Computed values

Ba₃MgSe₄ (Pm3̄m) | BLYP (remark: doubtful: it includes the strain energy of another functional's geometry) | mixing energy relative to MgSe and BaSe in the Fm3̄m structure: 169.2 meV/atom